HSE predicts that In$_2$Al$_5$Sb$_4$As$_3$ [R3m] (P = 3 GPa) has an a of 4.236 Å, a unit-cell edge length c of 72.52 Å, a theoretical density of 4.758 g/cm³, an average nearest-neighbor distance ⟨d$_{NN}$⟩ of 2.530 Å, a distance from antimony to the closest atom in its first coordination shell of 2.607 Å and a longest center-to-vertex distance in the Sb coordination polyhedron of 2.778 Å.
r2SCAN+D3(BJ) gives a substitutional Mg dopant in alpha-elemental tin [Fd$\bar{3}$m] (1 out of 32) a substitution energy E$_{sub}$ of 0.86 eV.
r2SCAN+rVV10 predicts that Ga$_2$AsSe$_4$ [P4/nnc] has a modulus of rigidity (G) of 23.1 GPa, a Young's modulus (Y) of 55.2 GPa, a Poisson's ratio (μ) of 0.20, a theoretical density of 5.06 g/cm³, a bulk modulus B of 28.9 GPa and an A^U of 0.48.
r²SCAN predicts that Ba6AmO8 [Fm-3m] has an energy above the convex hull of 26 meV/atom, a cohesive energy (E$_{coh}$) of 5.32 eV atom⁻¹, a theoretical density of 6.14 g/cm³ and a formation energy with SOC of -2.868 eV atom⁻¹.
r²SCAN gives La$_7$In [Fm$\bar{3}$m] a N(E$_F$) of 1.20 per eV per atom.
r2SCAN + spin-orbit coupling predicts that Cs3Al2P3 [P21/m] has a valence-band spin splitting of 0.00 meV, a valence-band linear Rashba/Dresselhaus spin-splitting coefficient of 0.00 eV Å, a conduction-electron spin splitting of 0.00 meV and a SOC-induced spin-splitting parameter α (conduction band) of 0.00 eV Å.
r²SCAN gives Y$_3$Ga$_5$TiO$_{14}$ [P321] an electron DOS effective mass of 5.0 m0, an effective conduction band density of states (300 K) of 2.8e+20 cm^-3, an energy of the next conduction band above the lowest one of 0.27 eV, a m$_h$* of 3.0 m0, a hole DOS effective mass of 6.4 m0 and a valence band effective density of states N$_v$ at 300 K of 4.1e+20 cm^-3.
r²SCAN predicts that In$_3$Ga$_4$Ge$_2$ [P$\bar{6}$2m] (remark: metallic, and in good metals electrons carry most of the heat) has a Pugh's ratio B/G of 5.08, a speed of longitudinal sound waves of 3.21 km s⁻¹, a shear wave velocity of 1.27 km s⁻¹, an average sound speed v$_{avg}$ of 1.44 km s⁻¹, a Θ$_D$ of 154 K and a glass limit of κ$_{lat}$ of 0.42 W m-1 K-1.
r²SCAN predicts that Sc$_2$RuAg [P4/mmm] has an electron-phonon resistivity at 300 K of 12.0 μΩ-cm.
r2SCAN+rVV10 gives Hg3Po2Br2 [I213] a 5d orbital population per Hg atom (occupied states) of 9.9, a barycentre of the filled part of the Hg 5d band referenced to the valence band edge E$_v$ of -5.91 eV, a 6p orbital population per Po atom (occupied states) of 4.4, a barycentre of the filled part of the Po 6p band referenced to the valence band edge E$_v$ of -1.72 eV, a 4p orbital population per Br atom (occupied states) of 5.7 and a barycentre of the filled part of the Br 4p band referenced to the valence band edge E$_v$ of -1.34 eV.
When W2C (phase not stated) is measured, the resistivity is 80 μΩ cm. r²SCAN predicts that epsilon-tungsten semicarbide has an electron-phonon resistivity at 300 K of 46.0 μΩ-cm.
r²SCAN predicts that ZnGaAl$_2$ [P4/mmm] has an imaginary part of the interband dielectric function at 3 eV of 7.3 and an imaginary part of the interband dielectric function at 5 eV of 1.2.
r²SCAN predicts that Sc$_3$Pt$_4$In [R$\bar{3}$m] has an imaginary part of the interband dielectric function at 0.5 eV of 124, an imaginary part of the interband dielectric function at 0.75 eV of 56, an imaginary part of the interband dielectric function at 1 eV of 28, an imaginary part of the interband dielectric function at 1.25 eV of 14, an imaginary part of the interband dielectric function at 1.5 eV of 9.0 and an imaginary part of the interband dielectric function at 2 eV of 7.4.
HSE predicts that Cs2B12Cl12 [R-3] has a theoretical energy gap of 4.43 eV.
HSE gives Mn on the Ca site in larnite (C2S) (remark: further charges may be stable) a double donor level (2+/+) above E$_v$ of 0.14 eV, a double donor level (2+/+) below E$_c$ of 6.50 eV, a donor level (+/0) above E$_v$ of 1.74 eV, a donor ionization energy (+/0) of 4.90 eV, a transition level (0/3-) above E$_v$ of 6.45 eV and a transition level (0/3-) below E$_c$ of 0.20 eV.
r²SCAN gives Ni$_4$Pt$_2$Ge [P1] a V/N of 12.5 A^3/atom.